Calculated properties

Hf3CoNi2Si3 (space group P3m1, no. 156) (uniaxial strain ε = +3% along [0001]) was studied in PBEsol, where its V/N equals 16.1 Å^3/atom.

CaLa2S2F4 (space group I4/mmm, no. 139) (at T = 300 K) was studied in r²SCAN, where its frequency at 50% cumulative lattice thermal conductivity for 100 nm grains equals 82 cm-1 and its frequency at 90% cumulative lattice thermal conductivity for 100 nm grains equals 213 cm-1.